First-principles data

rutile GeO2 in P42/mnm, started as Pnnm; rigid-ion Morse (force field); total energy with respect to the rutile-type structure 0.000 meV/atom
alpha-quartz silica in #152; non-SCC DFTB (tight binding); total energy with respect to the rutile-type structure -164.2 meV/atom